First-principles data

## Mg3(BO3)2 [Pnnm], at 600 K
r²SCAN results
frequency below which heat is carried (50%): 131 cm-1
frequency below which heat is carried (90%): 282 cm-1